Ti2Nb3MoC6 (C2/m, #12) by r²SCAN with the coupling to phonons → linear specific heat coefficient at the r2SCAN level 21.48 mJ/(mol K²)